DFT results

hybrid DFT (HSE06) gives Sr₂Ca₂Mg₂P₂BiSb (Cm) a computed smallest direct gap of 1.407 eV. r²SCAN+D3 predicts that Th3P4-type trihafnium tetranitride has a formation energy of -1.86 eV/atom. DFT (r2SCAN) predicts that ordered RbMg₀.₅Zn₁.₅F₆ (R-3m) has a site moments (Zn) of 0.23 μB. DFT (r2SCAN) gives CaLaBiFeO6 (Pc) a sizes of spin moments (with spin-orbit coupling, Fe) of 3.73 μB and a net spin moment (with spin-orbit coupling) of 4.06 μB per formula unit.